Simulation summary

Formula & Symmetry & Functional & Result \\
\hline
Sr₃PBi & Pm3̄m, no. 221 & r2SCAN+SOC & unit cell volume 191.2 Å³; number of atoms in the cell 5 \\
U₃Sr₂Tl₂O₁₂ & R3̄m, no. 166 & r²SCAN & unit cell volume (hexagonal axes, 57 atoms) 880.6 Å³ \\
Ir₂LaB₂C & I4/mmm, no. 139 & MACE-MPA-0 (machine-learned potential) & unit cell volume 159.0 Å³; number of formula units Z 2; volume per atom 13.25 Å³ \\
WSi₂N₄ & P6₃/mmc, no. 194 & r2SCAN+rVV10 & unit cell volume (Z = 2) 145.9 Å³ \\
Cu₄La₂AsP₂ & C222₁, no. 20 & PBEsol & unit cell volume 635.3 Å³; number of formula units Z 4; volume per atom 17.65 Å³ \\
NiCd₆O₈ & Fm3̄m, no. 225 & r2SCAN+U & unit cell volume (Z = 4) 786.6 Å³; volume per atom 13.11 Å³ \\
K4SiGeAs4 & I222 & AM05 & unit cell volume 608.2 Å³; number of atoms in the cell 20 \\
GaAgSeTe & Cc, no. 9 & PET-OMAD-S (machine-learned potential) & unit cell volume (Z = 4) 432.2 Å³ \\
Cd₃Cs₂N₂Se & P6/mmm, no. 191 & PBE & unit cell volume 300.1 Å³; number of formula units Z 1 \\
C₈H₆N₂O₂S₄ & P1̄, no. 2 & HSE06+D3(BJ) & unit cell volume (Z = 1) 271.4 Å³ \\
rock-salt rubidium chloride & Fm3̄m, no. 225 & r²SCAN & unit cell volume (Z = 4) 289.4 Å³ \\
CuLaO₃ & C2/c, no. 15 & r2SCAN+U & unit cell volume 558.0 Å³; number of atoms in the cell 40 \\
TaCsAs₂O₈ & C2/m, no. 12 & PBEsol & unit cell volume (24 atoms) 432.0 Å³ \\
SnGeSi₂O₈ & Pmmm, no. 47 & PBEsol & unit cell volume 111.9 Å³; number of formula units Z 1 \\
PtS2 & P-3m1 & PBE+D3(BJ) & unit cell volume (3 atoms) 51.77 Å³ \\
Ti₂HfGeO₈ & Imm2, no. 44 & PBE & unit cell volume (24 atoms) 264.9 Å³; volume per atom 11.04 Å³ \\
Nb₂Ti₅N₇ & C2/m, no. 12 & PET-OMat-S (machine-learned potential) & unit cell volume 280.8 Å³; number of formula units Z 2 \\
ZnLa₂BaS₅ & I4/mcm, no. 140 & r²SCAN & unit cell volume (Z = 4) 875.3 Å³ \\
Pt₃IrCa₂ & R3̄m, no. 166 & HISS & unit cell volume (hexagonal axes, Z = 3) 328.7 Å³ \\
LiNaCs₂Se₂ & P4̄m2, no. 115 & PET-OMat-S (machine-learned potential) & unit cell volume 195.5 Å³; number of formula units Z 1 \\
Ru2AlGe & Pmma & r²SCAN & unit cell volume (8 atoms) 107.0 Å³ \\
Pt₃Ti₃Ta₂ & Cmmm, no. 65 & PBEsol & unit cell volume 252.0 Å³; number of atoms in the cell 16 \\
NaAuIn4 & Cmcm & r²SCAN & unit cell volume 588.0 Å³; number of atoms in the cell 24 \\
CuMnO2 & P-1 & PBEsol & unit cell volume (4 atoms) 44.66 Å³; volume per atom 11.17 Å³ \\